Computed values

SnK2GeBr6 in R3, rhombohedral was studied in DFT (PBEsol), where its cell volume (hexagonal axes, 30 atoms) equals 1012 Å³. CaF2-type Al2Pt was studied in SevenNet-0 (machine-learned potential), where its volume of the conventional unit cell (12 atoms) equals 210.4 Å³ and its volume per atom equals 17.54 Å³. Within DFT (PBEsol), Sn4Co in P4/nbm, tetragonal is found to have a unit cell volume of 216.2 Å³, a number of atoms in the cell of 10 and a volume per atom of 21.62 Å³. Within DFT-LDA, GaPdRhNi in F-43m, cubic is found to have a unit cell volume of 202.7 Å³ and a number of atoms in the cell of 16. K4Bi3SbO12 in P-1 was studied in r2SCAN meta-GGA, where its cell volume (40 atoms) equals 667.2 Å³. tetragonal TiBaO3 was studied in rigid-ion Morse (force field) (remark: doubtful), where its unit cell volume (5 atoms) equals 64.13 Å³. Within DFT (PBEsol), V2Zr2C3Si in Imm2, orthorhombic is found to have a volume of the conventional unit cell (16 atoms) of 195.8 Å³. Al5Cu3IrRu in Cm, monoclinic was studied in SevenNet-0 (machine-learned potential), where its unit cell volume (20 atoms) equals 292.1 Å³. Within HSE06 hybrid DFT, WSc2 in I4/mmm, tetragonal is found to have a volume of the unit cell (6 atoms) of 127.5 Å³. Within DFT (PBEsol), ZrCuLa3S7 in P6_3, hexagonal is found to have a unit cell volume of 549.4 Å³ and a number of atoms in the cell of 24. Within DFT (PBEsol), YO in F-43m is found to have a unit cell volume of 141.6 Å³ and a number of atoms in the cell of 8. Within HSE06 hybrid DFT, SnCa2S2O2 in Pbam, orthorhombic is found to have a unit cell volume of 252.0 Å³ and a number of formula units Z of 2. Fe12SiB5 in Immm, orthorhombic was studied in r2SCAN meta-GGA, where its volume of the conventional unit cell (Z = 2) equals 347.8 Å³. InTlCaBr2Cl2 in Cm, monoclinic was studied in PET-OMAD-S (machine-learned potential), where its cell volume (Z = 2) equals 435.6 Å³. NaSrTeI in R3m was studied in r2SCAN meta-GGA, where its cell volume V (hexagonal axes) equals 445.1 Å³, its number of atoms in the cell equals 12 and its volume per atom equals 37.10 Å³. Within DFT (PBE), MnFe2Pt2Ni7 in Pmm2 is found to have a conventional cell volume (Z = 1) of 145.6 Å³. Rh7Sm2 in R-3m, rhombohedral was studied in DFT (PBE), where its unit cell volume (hexagonal axes) equals 952.0 Å³ and its number of formula units Z equals 6. MgSc3GeN5 in P-1 was studied in r2SCAN meta-GGA, where its unit-cell volume equals 444.4 Å³ and its number of formula units Z equals 4. AlGaAsSb in R3m, rhombohedral was studied in PET-OMAD-S (machine-learned potential), where its unit cell volume (hexagonal axes, 12 atoms) equals 311.2 Å³ and its volume per atom equals 25.94 Å³. Within DFT (PBEsol), Ga5N2As3 in Imm2 is found to have a conventional cell volume of 348.3 Å³ and a number of formula units Z of 2. Sr3SeTe2 in P-3m1, trigonal was studied in r2SCAN meta-GGA, where its unit cell volume (6 atoms) equals 212.3 Å³. Within BEEF-vdW, Bi3Sn4In4Sb in P-43m, cubic is found to have a cell volume (12 atoms) of 427.5 Å³ and a volume per atom of 35.63 Å³. Within r2SCAN+rVV10, Tl2NaKTe4 in P4/mcc, tetragonal is found to have a unit cell volume (16 atoms) of 521.4 Å³. Within DFT (PBE), In2O3 in C2/m is found to have a cell volume V (20 atoms) of 288.9 Å³ and a volume per atom of 14.44 Å³. SnCuAg2 in Amm2, orthorhombic was studied in DFT (PBEsol), where its volume of the unit cell (8 atoms) equals 140.3 Å³ and its volume per atom equals 17.54 Å³. Ba4Ge3S9Cl2 in P6_3, hexagonal was studied in r2SCAN+D3, where its volume of the conventional unit cell equals 1004 Å³, its number of atoms in the cell equals 36 and its volume per atom equals 27.88 Å³. Within MACE-MPA-0 (machine-learned potential), ScRh2Ga in Cmcm is found to have a unit cell volume (16 atoms) of 253.1 Å³ and a volume per atom of 15.82 Å³. IrNa2Si3 in P6_3/mmc, hexagonal was studied in DFT (PBE), where its cell volume V equals 193.8 Å³ and its number of atoms in the cell equals 12. Sn4SOSeTe in Pm, monoclinic was studied in rVV10, where its unit cell volume (Z = 1) equals 225.0 Å³. TiNb2Re in F-43m was studied in r2SCAN meta-GGA, where its unit cell volume (16 atoms) equals 263.2 Å³. BiPd2Ca2 in C2/c, monoclinic was studied in r2SCAN meta-GGA, where its cell volume V equals 467.8 Å³, its number of formula units Z equals 4 and its volume per atom equals 23.39 Å³. Within r2SCAN meta-GGA, Lu6SeO12 in R-3, rhombohedral is found to have a cell volume V (hexagonal axes) of 708.5 Å³ and a number of atoms in the cell of 57.